Calculated properties

## ZnSb2F8 [C2/m]
rev-vdW-DF2 results
net magnetic moment μ: 0.00 Bohr magnetons per atom

## Hf (10-11) on a ZrRu (110) substrate
r2SCAN+rVV10 results
work of separation per unit area: 3.93 J/m2
smallest cross-interface atomic separation: 2.57 Å
ΔΦ (film relative to the substrate): -0.263 eV

## Hf2VSe3Te3 [Cm], sheet, 1 layer
r2SCAN+D3(BJ) results
mean NN distance: 2.672 Å
distance between the outermost atomic planes: 3.620 Å
lattice parameter a: 3.759 Å
unit cell dimension b: 19.46 Å

## Cd(VO)2(PO4)2 [Fdd2]
r2SCAN+U results
ΔE_f: -2.40 eV per atom

## Au3Zr5B [P63/mcm]
r2SCAN results
ΔE_f: -0.62 eV per atom

## CoEuTeO6 [P-31c]
r2SCAN+U results
energy separation to the next valence band of the same spin: 0.05 eV

## SnZr2Mg [I4/mmm]
PBEsol results
average volume per atom: 21.0 Å³/atom

## NaRbO [P4/nmm]
r2SCAN results
pressure coefficient of the band gap dE_g/dP: 152 meV/GPa
theoretical volumetric deformation potential of the energy gap: -6.10 eV
theoretical direct band gap deformation potential ∂E_g,dir/∂ln V: -6.49 eV
hydrostatic bulk modulus: 40.2 GPa

## Ag9PtPd2 [P4/mmm]
r2SCAN results
reflectance dip wavelength: 440 nm
reflectivity at the dip wavelength: 46 %

## GaInMg2 [P4/mmm]
r2SCAN results
L* value: 90
CIE a*: -4
CIE b*: -4
chroma C*: 6

## HgNO4H [P21/c], Hg-site Li (LiHg)
DD-RSH-CAM results
(−/+) defect level above the top of the valence band: 2.22 eV
(−/+) defect level below the bottom of the conduction band: 3.64 eV

## Ir2EuSi2 [I4/mmm]
r2SCAN results
ΔE_f: -1.05 eV per atom

## Cs2InI5 [I4mm]
r2SCAN+rVV10 results
ΔE_f: -1.21 eV per atom

## Sn3In12Sb [P4/mmm]
r2SCAN results
theoretical electronic band gap: 0.00 eV

## orthorhombic Mn2B, (010) surface
r2SCAN results
WF: 3.86 eV

## HfMnN2 [P3m1]
LDA results
average volume per atom: 10.5 Å³/atom

## CaBa2O3 [P-3m1]
r2SCAN results
root-mean-square displacement of Ba along one axis at 298 K: 0.093 Å
root-mean-square displacement of Ca along one axis at 298 K: 0.101 Å
root-mean-square displacement of O along one axis at 298 K: 0.107 Å

## Sn3Pt3Zr2Hf [Amm2], at the lattice parameters of HfZr2Pt3Zn3
PET-OMAD-S (machine-learned potential) results
lowest zone-center optical phonon frequency (negative if imaginary): 70.25 cm⁻¹

## Mo3O8 [C2/m]
r2SCAN+U results
shear modulus μ: 14 GPa
Young's modulus E: 35 GPa

## AlPt [Pmmn]
HSE06 results
density of states N(E) averaged over approximately E_F ± 0.2 eV: 0.270 states/eV per atom
average band velocity magnitude at E_F: 8.588 10⁵ m/s

## zinc blende ZnTe, vacancy–H complex (V_{Zn}–H_{i})
HSE06 results
remark: v_Zn–H_i(-3) is lower with its parts further apart; shallow levels aren't counted
lowest stable charge state: -3 e

## SrPu2H8 [C2/m]
r2SCAN results
principal EFG component V_zz at the Sr site: 3.38 ×10²¹ V/m²
EFG asymmetry parameter η at the Sr site: 0.87
Sr NQCC (absolute value): 24.9 MHz
frequency of the uppermost Sr NQR line: 3.89 MHz

## GaAgTeSe [I212121], n-type conduction
HSE06 + spin-orbit coupling results
thermopower at 600 K for a doping level of 1e+18 cm⁻³: -308 μV K⁻¹
thermopower at 600 K for a doping level of 1e+19 cm⁻³: -136 μV K⁻¹
thermopower at 600 K for a doping level of 1e+20 cm⁻³: -45 μV K⁻¹

## Cs2NaMoF6 [Fm-3m]
PBEsol results
lowest zone-center optical phonon frequency (negative if imaginary): 70.34 cm⁻¹

## BiAgS2 [R-3m], H at an interstitial site (H_{i}), in the growth environment that most promotes this defect
r2SCAN with HSE06 band edges results
ΔE_f(q = +1) with the Fermi energy at the VBM: 0.73 eV
ΔE_f(q = -1) with the Fermi energy at the VBM: 2.65 eV

## Al2ZnZr [P4/mmm]
LDA results
ΔE_f: -0.51 eV per atom

## C7H4AgBrO3 [P21/c]
r2SCAN+rVV10 results
area-normalized exfoliation energy: 15.3 meV/Å²
exfoliation energy per atom: 28 meV/atom
monolayer IP: 5.75 eV
single-layer electron affinity: 2.71 eV
layer thickness z_max − z_min from atomic coordinates: 6.59 Å

## NpTlLiSe3 [Cmcm]
r2SCAN+rVV10 results
average electron effective mass: 3.20 m₀

## AlW4Se8 [F-43m], (001) surface, 10.1 Å thick film
HSE03 results
theoretical electronic band gap: 0.00 eV

## Nd4O4Se3 [Amm2]
r2SCAN results
mass density: 6.60 g/cm^3
energy above the convex hull of competing phases: -19 meV/atom
experimental value: density 6.76 g/cm³ (directly measured density)

## Lu2CCl2 [R-3m]
r2SCAN+rVV10 results
rms vibrational amplitude of lutetium in the c direction at 298 K: 0.075 Å
rms thermal displacement of Lu atoms normal to the c axis at 298 K: 0.067 Å
rms vibrational amplitude of carbon in the c direction at 298 K: 0.081 Å
rms thermal displacement of C atoms normal to the c axis at 298 K: 0.074 Å
rms vibrational amplitude of chlorine in the c direction at 298 K: 0.085 Å
rms thermal displacement of Cl atoms normal to the c axis at 298 K: 0.091 Å

## MoPb2O4 [P-421c]
r2SCAN+U results
shear modulus μ: 22 GPa
Young's modulus E: 57 GPa